Q: What does HSEsol give for Ga5P3Sb2 (space group I-4m2)?
A: The computed direct band gap is 1.139 eV.

Q: What does r2SCAN give for Ag4 Au1 Y5 (space group P4/mmm, No. 123)?
A: The product of resistivity and electron mean free path along the least favourable axis is 16.0 ×10⁻¹⁶ Ω m².

Q: What does r2SCAN+rVV10 give for In14 Mg4 Sb17 (space group P3m1, No. 156)?
A: The cell volume per atom is 33.4 Å³ per atom.

Task: estimate the r2SCAN+U+rVV10 result for O2 Te1 V1 (space group C2/m, No. 12).
Answer: plasma frequency 7.17 eV, RMS Fermi velocity 10.4 ×10⁵ m/s, figure of merit ρ0λ 12.8 ×10⁻¹⁶ Ω m², minimum plasma frequency 0.28 eV, largest intraband plasma frequency 9.37 eV and product of resistivity and electron mean free path along the most favourable axis 7.41 ×10⁻¹⁶ Ω m²

Q: What does PBEsol with spin–orbit coupling give for Ti1 U2 (space group P6/mmm, No. 191)?
A: The relative increase in electrical resistivity with temperature at 300 K is 0.35 % per K, the 77 K resistivity is 13 μΩ·cm, the lowest 8 nm nanowire resistivity among the three axes at 300 K is 68 μΩ·cm, the current-weighted electron mean free path at 300 K is 2.0 nm, the Drude relaxation time at 300 K is 6.7 fs and the carrier thermal conductivity at 300 K according to the Wiedemann–Franz law is 11 W m-1 K-1.

Task: estimate the r2SCAN result for In incorporated on the Sn sublattice in wurtzite-stannite Ag2HgSnS4 (1/4 substitution).
Answer: substitutional energy 0.05 eV

Task: estimate the r2SCAN result for As2 Be2 Ca1 (space group P-3m1, No. 164) (T = 600 K).
Answer: median phonon MFP for thermal transport 21 nm, median speed of heat-carrying phonons 3.0 km s⁻¹ and median relaxation time τ of the heat carriers 7.2 ps

Q: What does r2SCAN+rVV10 shifted to the HSE06 gap give for C18H24Cl2N4O2 (space group P-1, No. 2)?
A: The refractive index at 589 nm in a direction 14° from the a axis is 1.58, the n (λ = 589 nm, E at 33° to b) is 1.85 and the refractive index (589 nm, 28° from c) is 1.98.

Q: What does SevenNet-l3i5 (machine-learned potential) give for K1 Li2 O3 P1 S1 (space group Cm, No. 8)?
A: The E_form is -1.96 eV per atom.

Task: estimate the PET-OMat-S (machine-learned potential) result for a neutral vacant Tc site in Cl6 Cs1 Tc1 (space group R-3m, No. 166) (32-atom supercell, referenced to the pure elements).
Answer: energy of formation 8.09 eV

Q: What does r2SCAN give for Ba4Pt3Zn (space group Pmm2)?
A: The main component Vzz of the EFG tensor at Zn is 6.94 ×10²¹ V/m², the electric field gradient asymmetry η at the zinc nucleus is 0.50, the Zn NQCC (absolute value) is 20.5 MHz and the highest nuclear quadrupole resonance frequency of zinc is 5.88 MHz.

Q: What does r2SCAN+rVV10 give for strontium phosphide (space group Ia-3, No. 206)?
A: The C11 is 51.6 GPa, the C12 is 27.7 GPa and the C44 is 16.6 GPa.